{"formula": "orthorhombic Ti2TaVGe2", "sg": "Immm", "xc": "r2SCAN", "unit cell volume (Z = 2) [Å³]": 190.6, "volume per atom [Å³]": 15.88}
{"formula": "La3Cu4In2", "sg": "C2/m", "xc": "r2SCAN", "unit cell volume [Å³]": 413.1, "number of atoms in the cell": 18}